- Rh2VMg (P4/mmm, tetragonal): r²SCAN electrons per atom (filled shells, V 3d) 3.7, band centre from the Fermi level (filled shells, V 3d) -2.51 eV, electrons per atom (filled shells, Rh 4d) 8.5, band centre from the Fermi level (filled shells, Rh 4d) -3.07 eV
- La2TeO6 (lanthanum orthotellurate) (P212121, orthorhombic), T = 600 K: r²SCAN frequency below which heat is carried in 100 nm grains (50%) 47 cm-1, frequency below which heat is carried in 100 nm grains (90%) 145 cm-1
- YThCo2Sn2 (P4/nmm): r²SCAN bulk modulus 77 GPa
- NiCoGd3 (C2/m, monoclinic): r²SCAN elastic constant (C44) 27.1 GPa, elastic constant (C55) 15.3 GPa, elastic constant (C66) 24.6 GPa, elastic constant (C15) 8.5 GPa, elastic constant (C25) 7.3 GPa, elastic constant (C35) 0.1 GPa
- GaV4C3 (P63/mmc, hexagonal): r²SCAN field gradient Vzz (Ga) -12.9 ×10²¹ V/m², field gradient's asymmetry (Ga) 0.00, quadrupole coupling size (Ga) 53.3 MHz, highest NQR line (Ga) 26.7 MHz
- CdCs3Cl5 (I4/mcm, tetragonal): HSE theoretical band gap 4.98 eV
- Ni4SrP2 (R-3m, rhombohedral): r²SCAN states at the Fermi level per eV per atom of its element (Sr 4d) 0.33, states at the Fermi level per eV per atom of its element (Ni 3d) 0.63, states at the Fermi level per eV per atom of its element (P 3p) 0.34
- TaMg2LaN4 (Pmn21, orthorhombic): r²SCAN rms displacement at 298 K (La, a) 0.073 Å, rms displacement at 298 K (La, b) 0.093 Å, rms displacement at 298 K (La, c) 0.085 Å, rms displacement at 298 K (Mg, a) 0.082 Å, rms displacement at 298 K (Mg, b) 0.079 Å, rms displacement at 298 K (Mg, c) 0.084 Å